Calculated properties

revPBE+D3 run on Cs2CdGe3S8 [P212121, #19] finished: unit cell volume = 1550 Å³, number of atoms in the cell = 56
DFT-PBEsol run on Hf3Zr6N [Cmc21, #36] finished: unit cell volume = 815.3 Å³, number of formula units Z = 4
Stillinger-Weber (force field) run on Hg4ZnSe5 [R3m, #160] finished: unit cell volume (hexagonal axes, 30 atoms) = 807.7 Å³
DFT-r2SCAN run on CaCuCN [P4/nmm] finished: unit cell volume (Z = 2) = 92.27 Å³
DFT-r2SCAN run on AgSb3 [P4/mmm, #123] finished: unit cell volume (4 atoms) = 101.3 Å³
DFT-PBEsol run on LaRuSi [P4/nmm] finished: unit cell volume (6 atoms) = 124.7 Å³
DFT (LDA) run on Mn2CoIrSi2 [Pmc21, #26] finished: unit cell volume = 143.6 Å³, number of formula units Z = 2
optB88-vdW run on Eu3S4 (trieuropium tetrasulfide) [I-43d, #220] finished: unit cell volume = 627.2 Å³, number of formula units Z = 4, volume per atom = 22.40 Å³
DFT-PBE run on Ta3Ir5 [Cmmm, #65] finished: unit cell volume (16 atoms) = 251.4 Å³
DFT-PBEsol run on Cd3Hg5Te8 [R3m, #160] finished: unit cell volume (hexagonal axes) = 1655 Å³, number of formula units Z = 3
PET-OMat-S (machine-learned potential) run on Mn2NbGe [Ama2, #40] finished: unit cell volume (Z = 4) = 220.2 Å³, volume per atom = 13.76 Å³
optB88-vdW run on WO2 (tungsten(IV) oxide) [P63/mmc, #194] finished: unit cell volume (Z = 2) = 69.08 Å³
r2SCAN+rVV10 run on Cs2TlAs3P4 [Pnma, #62] finished: unit cell volume = 1234 Å³, number of formula units Z = 4, volume per atom = 30.85 Å³
PW91 run on B1 barium monosulfide finished: unit cell volume = 268.3 Å³, number of formula units Z = 4
DFT-r2SCAN run on rock salt silver monochloride [Fm-3m, #225] finished: unit cell volume = 170.1 Å³, number of formula units Z = 4
DFT-r2SCAN run on SrAl2Si2 [P-3m1, #164] finished: unit cell volume (5 atoms) = 113.2 Å³